Computed values

r2SCAN+rVV10 predicts that MnPtSe4 (space group P2/m) has a unit cell volume (Z = 1) of 129.1 Å³.